| formula | symmetry | theory | result |
|---|---|---|---|
| La2Pt3AuSn4 | P-4m2 | r2SCAN | cell volume V 230.6 Å³; number of formula units Z 1 |
| intermetallic Ti3CuGa2 | Cmmm | r2SCAN | cell volume V (Z = 2) 182.4 Å³ |